First-principles data

1. 1T-VTe2 (space group P-3m1), -3% biaxial strain in the (0001) plane: MS0 total magnetic moment per atom 0.5 μB/atom
2. CsSrLaNi6P6 (space group P4/nmm): r2SCAN total magnetic moment per atom 0.0 μB/atom
3. Mn2Cu3Au4 (space group C2/m): r2SCAN total magnetic moment per atom 1.0 μB/atom
4. TlBe2CrF8 (space group R-3): r2SCAN+U total magnetic moment per atom 0.2 μB/atom
5. ZrMnFe (space group Imma): r2SCAN total magnetic moment per atom 1.2 μB/atom
6. LaNb8O14 (space group Pbam): r2SCAN total magnetic moment per atom 0.0 μB/atom
7. Cr2FeAl (space group Pmmm): mTASK (remark: doubtful) total magnetic moment per atom 0.5 μB/atom
8. MgS2 (space group Pa-3): r2SCAN total magnetic moment per atom 0.0 μB/atom
9. AgZn2InTe4 (space group I-4): r2SCAN total magnetic moment per atom 0.0 μB/atom
10. AgHg6InSi4O4F24 (space group C2): r2SCAN total magnetic moment per atom 0.0 μB/atom
11. GdTeSe2O (space group P4/nmm), +3.6% shear strain between [100] and [001]: HSE06 total magnetic moment per atom 1.4 μB/atom
12. Ag5SF4 (space group I4/m): r2SCAN total magnetic moment per atom 0.0 μB/atom
13. vanadium(III) oxide bromide (VOBr) (space group Pmmn): r2SCAN+U+rVV10 total magnetic moment per atom 0.0 μB/atom
14. SrLa2CoO6 (space group Cmc2_1): r2SCAN+U total magnetic moment per atom 0.0 μB/atom
15. MnNi4Ge (space group C2/m): r2SCAN total magnetic moment per atom 0.0 μB/atom
16. W6RuC7 (space group P-6): r2SCAN total magnetic moment per atom 0.0 μB/atom
17. PbHgNpCl6 (space group P-31c): r2SCAN+rVV10 total magnetic moment per atom 0.3 μB/atom
18. Ge2Bi5 (space group Pmna): r2SCAN+rVV10 total magnetic moment per atom 0.0 μB/atom
19. Ni9Ge (space group P4/mmm): r2SCAN (remark: the magnetic order is undecided) total magnetic moment per atom 0.5 μB/atom
20. La3Sn7 (space group Cmmm): r2SCAN total magnetic moment per atom 0.0 μB/atom
21. IrCo8 (space group I4/mmm): r2SCAN-L total magnetic moment per atom 1.6 μB/atom
22. Rb3Ag2HAs4O14 (space group P-1): r2SCAN total magnetic moment per atom 0.0 μB/atom
23. Cr2ZrTi2CO4 (space group Imm2): PBEsol total magnetic moment per atom 0.4 μB/atom
24. orthorhombic La2CoO4: r2SCAN+U total magnetic moment per atom 0.0 μB/atom